Compound; Space group; System; Functional; Remark; Result; expt.
tetragonal In6NiBa; No. 123; -; r2SCAN; -; "interband part of Im ε(ω) at a photon energy of 0.5 eV 60; interband part of Im ε(ω) at a photon energy of 0.75 eV 42; interband part of Im ε(ω) at a photon energy of 1 eV 26; interband part of Im ε(ω) at a photon energy of 1.25 eV 21; interband part of Im ε(ω) at a photon energy of 1.5 eV 23; interband part of Im ε(ω) at a photon energy of 2 eV 28"; -
monoclinic Cu2Si2As3P; No. 5; -; r2SCAN; -; "interband part of Im ε(ω) at a photon energy of 3 eV 7.7; interband part of Im ε(ω) at a photon energy of 5 eV 9.8"; -
rhombohedral InCdSbTe; No. 160; Li-on-Cd substitution (Li_Cd), in the growth that favours it most; r2SCAN+rVV10 with HSE06 band edges; -; defect formation energy at mid-gap 0.47 eV; -
amorphous Si79B21 oxynitride with 24% N; -; -; r2SCAN+rVV10; "a learned potential made the glass; the cells have voids"; "site-averaged B Born charge 2.03 e; site-averaged N Born charge -1.94 e; site-averaged O Born charge -1.68 e; site-averaged Si Born charge 3.19 e"; -
C12H10CuN12; P-1; -; r2SCAN+rVV10; -; "N–H nearest-neighbor distance 1.01 Å; C–H nearest-neighbor distance 1.08 Å; C–N nearest-neighbor distance 1.17 Å; Cu–N nearest-neighbor distance 1.95 Å"; -
trigonal Nb6Mg3O11; No. 164; -; r2SCAN; -; largest ωLO among the polar modes 731 cm-1; -
rhombohedral PdRh; No. 166; -; r2SCAN; -; "interband part of Im ε(ω) at a photon energy of 3 eV 14; interband part of Im ε(ω) at a photon energy of 5 eV 3.9"; -
In2VO5; Pna21; -; PBEsol+U; -; largest ωLO among the polar modes 791 cm-1; -
hexagonal WSTe; No. 186; -; GW (G₀W₀@PBE); -; calculated lowest direct bandgap 1.960 eV; -
TmPtAl; Pnma; -; r2SCAN; -; "average Bader volume of Tm 15.1 Å3; average Bader volume of Pt 33.0 Å3; average Bader volume of Al 8.7 Å3"; -
MnNi3; I4/mmm; (100) surface, 7.0 Å film; BEEF-vdW; not the ground state; net magnetic moment μ 1.36 μB/atom; -
chalcopyrite GaCuSe2; -; +1.2% shear strain between [110] and [001]; LDA; -; calculated VBM–CBM gap 0.00 eV; unstrained GaCuSe2 (chalcopyrite, I-42d): band gap = 1.7 eV (298 K)
monoclinic TaAg2PO6; No. 12; -; PBEsol; -; mean nearest-neighbour (NN) distance of tantalum for a coordination number of 2 1.857 Å; -
scheelite-type WSrO4; -; F-on-O substitution (F_O); r2SCAN with HSE06 band edges; -; "ZPL for capture of a valence-band hole (initial charge state 0) 4.21 eV; relaxation energy for hole capture in charge state 0 1.20 eV; average phonon energy for hole capture in charge state 0 62 meV; lower-bound Huang-Rhys factor for capture of a hole by the defect with charge 0 19.3; classical barrier ΔEb for non-radiative hole capture in the 0 charge state 1.88 eV; luminescence band maximum for radiative capture of a hole by the defect with charge 0 3.01 eV"; -
Fr2LiRh3F12; R-3m; -; r2SCAN; -; "principal component of the electric field gradient at the rhodium site -11.3 ×10²¹ V/m²; η of the EFG at Rh 0.01"; -
CaPdAl6; P4/mmm; In substituting for Pd, 1 in 4; optB88-vdW; -; mean density of states in a window of roughly ±0.4 eV centred on EF 0.268 states/eV per atom; -
orthorhombic ZrHf2GeO8; No. 21; -; PBEsol; -; mean atomic volume 13.1 Å^3/atom; -
Fe–Co–B glass (37 at.% Fe, 31 at.% Co and 32 at.% B); -; -; r2SCAN; a learned potential made the glass; "vibrational specific heat (harmonic, T = 100 K) 0.224 J/g·K; vibrational specific heat (harmonic, T = 150 K) 0.332 J/g·K; vibrational specific heat (harmonic, T = 200 K) 0.402 J/g·K; vibrational specific heat (harmonic, T = 250 K) 0.450 J/g·K; vibrational specific heat (harmonic, T = 300 K) 0.482 J/g·K; vibrational specific heat (harmonic, T = 400 K) 0.521 J/g·K"; -
monoclinic H6O2LiTiF6; No. 12; -; r2SCAN+U+rVV10; -; effective mass of electrons 47.00 mₑ; -
orthorhombic Cr2BiYO8; No. 22; -; r2SCAN+U; -; saturation magnetisation μ_0M_s 0.14 T; -
ZrPtO4; I41md; -; PBEsol; doubtful; static k value 22.5; -
tetragonal In2CuHf; No. 123; -; r2SCAN; -; "5d orbital population per Hf atom (occupied states) 3.3; centroid of the occupied Hf 5d PDOS (EF = 0) -2.08 eV; 3d orbital population per Cu atom (occupied states) 9.7; centroid of the occupied Cu 3d PDOS (EF = 0) -2.87 eV; 5s orbital population per In atom (occupied states) 1.0; centroid of the occupied In 5s PDOS (EF = 0) -6.20 eV"; -
tetragonal ZnAg2SiO4; No. 121; -; HSE06; -; calculated lowest direct bandgap 2.358 eV; -
cubic Ta6Ca4O19; No. 197; positive charge carriers (holes); HSE06+SOC; -; "Seebeck coefficient at 300 K and a carrier concentration of 1e+18 cm⁻³ 713 uV/K; Seebeck coefficient at 300 K and a carrier concentration of 1e+19 cm⁻³ 515 uV/K; Seebeck coefficient at 300 K and a carrier concentration of 1e+20 cm⁻³ 323 uV/K; Seebeck coefficient at 300 K and a carrier concentration of 1e+21 cm⁻³ 146 uV/K"; -